Simulation summary

| formula | space group | functional | result |
|---|---|---|---|
| La5Sb2NSe | P4/mmm | r2SCAN+rVV10 | interband part of Im ε(ω) at a photon energy of 0.5 eV 47; interband part of Im ε(ω) at a photon energy of 0.75 eV 23; interband part of Im ε(ω) at a photon energy of 1 eV 14; interband part of Im ε(ω) at a photon energy of 1.25 eV 11; interband part of Im ε(ω) at a photon energy of 1.5 eV 6.1; interband part of Im ε(ω) at a photon energy of 2 eV 5.9 |
| Ta3W | Pm-3n | DFT (r2SCAN) | interband part of Im ε(ω) at a photon energy of 0.5 eV 120; interband part of Im ε(ω) at a photon energy of 0.75 eV 51; interband part of Im ε(ω) at a photon energy of 1 eV 47; interband part of Im ε(ω) at a photon energy of 1.25 eV 44; interband part of Im ε(ω) at a photon energy of 1.5 eV 36; interband part of Im ε(ω) at a photon energy of 2 eV 26 |
| Zr4CoAg | #124 | DFT (r2SCAN) | interband part of Im ε(ω) at a photon energy of 0.5 eV 132; interband part of Im ε(ω) at a photon energy of 0.75 eV 72; interband part of Im ε(ω) at a photon energy of 1 eV 46; interband part of Im ε(ω) at a photon energy of 1.25 eV 42; interband part of Im ε(ω) at a photon energy of 1.5 eV 30; interband part of Im ε(ω) at a photon energy of 2 eV 18 |
| SrScZn2 | #123 | DFT (r2SCAN) | interband part of Im ε(ω) at a photon energy of 0.5 eV 26; interband part of Im ε(ω) at a photon energy of 0.75 eV 30; interband part of Im ε(ω) at a photon energy of 1 eV 31; interband part of Im ε(ω) at a photon energy of 1.25 eV 25; interband part of Im ε(ω) at a photon energy of 1.5 eV 18; interband part of Im ε(ω) at a photon energy of 2 eV 15 |
| AgAu6Sb | #69 | DFT (r2SCAN) | interband part of Im ε(ω) at a photon energy of 3 eV 8.9; interband part of Im ε(ω) at a photon energy of 5 eV 5.5 |
| Zr3Te4 | #176 | r2SCAN+rVV10 | interband part of Im ε(ω) at a photon energy of 0.5 eV 39; interband part of Im ε(ω) at a photon energy of 0.75 eV 31; interband part of Im ε(ω) at a photon energy of 1 eV 32; interband part of Im ε(ω) at a photon energy of 1.25 eV 11; interband part of Im ε(ω) at a photon energy of 1.5 eV 8.5; interband part of Im ε(ω) at a photon energy of 2 eV 9.9 |